First-principles data

With DFT-r2SCAN, we obtain for Al2CaO8Si2 (P-3c1) an in-plane (ab) electron effective mass of 0.46 m₀ and a conduction-band effective mass along c of 0.51 m₀. With DFT-r2SCAN, we obtain for AuIn2 (Pnma) (+1.6% biaxial strain in the (100) plane, other dimensions held) a DOS near EF (about ±0.4 eV) of 0.396 states/eV per atom, an E_strain of 5.370 meV per atom and a half-trace of the in-plane stress tensor (compression negative) of 2.245 GPa. Calculations on GaMn2Zr3 (P4/mmm) with DFT-r2SCAN yield a magnitude of the Ga quadrupole coupling constant of 30.6 MHz and a frequency of the uppermost Ga NQR line of 15.3 MHz. Calculations on Cu_Sc in CuHfS4Sc (Imma) with r²SCAN with HSE06 band edges (remark: further charges may be stable) yield a Franck-Condon shift dFC for capture of an electron by a center of charge 0 of 0.15 eV and a spectral width of the emission at room temperature (e⁻ capture, initial q = 0) of 0.20 eV. With DFT-r2SCAN, we obtain for Bi2PdPt2 (R-3m) (-1% biaxial strain in the (0001) plane) a min. optical phonon freq. at Γ (imag. as negative) of 77.85 1/cm. Calculations on Ta4RhIr3 (Pmmm) with DFT-r2SCAN yield a volume of 16 A^3/atom. Calculations on Ag2C2O6Sr (P-3) with r²SCAN+rVV10 yield an energy above the ground-state hull of 102 meV per atom, a cohesive energy per atom of 5.23 eV atom⁻¹ and a ρ_calc of 4.61 g/cm³. With DFT-r2SCAN, we obtain for Ag3Hf deposited on a-HfSiO4 (remark: a learned potential made the glass; this method failed a lab check: effective work function on HfO₂) an EWF of 3.801 eV. With r²SCAN+U with the gap of HSE06, with independent particles, we obtain for Li2NiO8W2 (P-1) a k (film, λ = 248 nm) of 0.23 and a film n at 248 nm of 2.94. Calculations on rhombohedral CrCl3 (R-3) with r²SCAN+U+rVV10 yield a bulk-to-shear modulus ratio of 1.67, a longitudinal elastic wave velocity (vl) of 3.80 km s⁻¹, a transverse sound velocity of 2.19 km s⁻¹, an average sound velocity of 2.44 km s⁻¹, a θD of 258 K and a glass limit of κ_lat of 0.58 W/m·K. Experimentally, CrCl3 (phase not stated) has a Debye temperature of 100 K (calorimetric). With HSE06 with spin–orbit coupling, we obtain for p-type carriers in AgNbS3 (Cmcm) a peak relaxation-time-normalized power factor at 600 K with S at least 100 μV K⁻¹ in absolute value of 10 ×10¹⁰ W/(m K² s) and a peak relaxation-time-normalized power factor at 900 K with S at least 100 μV K⁻¹ in absolute value of 22 ×10¹⁰ W/(m K² s). With r²SCAN+rVV10, we obtain for CoCs2Pd2Se4 (Fmmm) an E_f of -0.8 eV atom⁻¹. With DFT-r2SCAN, we obtain for the (10-2) surface plane of B2Mg2O5 (P-1) (top layer O, then O and Mg2B2O) a surface energy σ of 0.6 J m-2. With DFT-r2SCAN, we obtain for GeO5Ru2 (C2/c) a ρ_calc of 7.10 g/cm³, an energy relative to competing phases of 118 meV per atom and a cohesive energy per atom of 5.07 eV atom⁻¹. With r²SCAN+rVV10, we obtain for La2MgN (R3m) an E_f of -0.8 eV atom⁻¹. Calculations on AgF6NiSr (P21/c) with r²SCAN+U yield a shear elastic modulus of 21.3 GPa, a Young's modulus (Y) of 57.8 GPa, a Poisson ratio (ν) of 0.36, a ρ_calc of 4.93 g/cm³, a bulk modulus −V(∂P/∂V) of 67.4 GPa and a universal anisotropic index of 1.3. With DFT-r2SCAN, we obtain for Al2PtZn (Cmcm) a distance between the nearest platinum and aluminum atoms of 2.56 Å and a distance between the nearest platinum and zinc atoms of 2.64 Å. With r²SCAN+rVV10, we obtain for As6Ce2Sr3Th (C2/m) a volume of 29 A^3/atom. Calculations on CuScY2 (Pnma) with DFT-r2SCAN yield a plasma energy of 1.12 eV, a √⟨v_F²⟩ of 1.71 ×10⁵ m/s, a resistivity–mean free path product (ρλ) of 72.7 ×10⁻¹⁶ Ω m², a lowest free-carrier plasma energy of 0.98 eV, a max. plasma freq. of 1.29 eV and a ρ0λ along the best axis of 54.1 ×10⁻¹⁶ Ω m². With r²SCAN with spin–orbit coupling, we obtain for Al2FeIr2MnV2 (P-4m2) a magnetic anisotropy constant K of 0.62 MJ/m³ and a magnetocrystalline anisotropy energy of 0.40 meV per magnetic atom. Calculations on C12H20Ca2CuN6O22 (P-1) with r²SCAN+U+rVV10 yield a 3d orbital population per Cu atom (occupied states) of 9.2, an occupied Cu 3d band center relative to the valence band maximum of -3.20 eV, a 2p orbital population per C atom (occupied states) of 2.3, an occupied C 2p band center relative to the valence band maximum of -5.63 eV, a 2p orbital population per O atom (occupied states) of 4.8 and an occupied O 2p band center relative to the valence band maximum of -3.36 eV. With DFT-r2SCAN, we obtain for CoMgRuV (F-43m) a C11 of 299 GPa, a C12 of 97.9 GPa and a C44 of 91.9 GPa. Calculations on Cl6MgPu2 (C2/m) with r²SCAN+rVV10 yield a mean Bader effective charge QB of Mg of 1.74 e, a mean Bader effective charge QB of Pu of 1.47 e and a mean Bader effective charge QB of Cl of -0.78 e. With DFT-r2SCAN, we obtain for C2CoSc (Amm2) an E_f of -0.4 eV atom⁻¹. With PET-OMAD-S (machine-learned potential), we obtain for GeNa2S3SeZn (Cm) a volume of 22 A^3/atom. With DFT-HSE06, we obtain for v_Hg in ordered Hg0.25Zn0.75Se (Pmn21) a (0/2+) CTL above the VBM of 0.29 eV, a (0/2+) CTL below the CBM of 1.40 eV, a (2-/0) CTL above the VBM of 0.53 eV and a (2-/0) CTL below the CBM of 1.16 eV. With DFT-r2SCAN, we obtain for CaIn2O4 (Fd-3m) a mean onsite force constant of the calcium atoms of 159 N/m, a mean onsite force constant of the indium atoms of 261 N/m and a mean onsite force constant of the oxygen atoms of 168 N/m. Calculations on La2Ni3Rh (R-3m) with DFT-r2SCAN yield a mean Bader effective charge QB of La of 1.19 e, a mean Bader effective charge QB of Ni of -0.48 e and a mean Bader effective charge QB of Rh of -0.94 e. Calculations on p-type carriers in O3Sn2 (R-3) with HSE06 with spin–orbit coupling yield a peak relaxation-time-normalized power factor at 600 K with S at least 100 μV K⁻¹ in absolute value of 9.5 ×10¹⁰ W/(m K² s) and a peak relaxation-time-normalized power factor at 900 K with S at least 100 μV K⁻¹ in absolute value of 24 ×10¹⁰ W/(m K² s). With DFT-PBEsol, we obtain for NaCrHfTe4 (Cm) (spins alternating (010) planes) a volume of 30 A^3/atom. Calculations on CCa2Fe2P2 (C2/m) with DFT-r2SCAN yield a principal component of the electric field gradient at the carbon site of -2.93 ×10²¹ V/m², an EFG asymmetry parameter η at the C site of 0.19, a principal component of the electric field gradient at the phosphorus site of 2.95 ×10²¹ V/m² and an EFG asymmetry parameter η at the P site of 0.29. With r²SCAN+rVV10 with HSE06 band edges, we obtain for Br on S's site in PtS2 (R-3m) a photoluminescence linewidth at room temperature for recombination of a valence-band hole with the defect in charge state 0 of 0.35 eV.